Hf3Sb2 [R-3m]
functional: LDA
cell volume (hexagonal axes): 679.6 Å³
number of formula units Z: 6
volume per atom: 22.65 Å³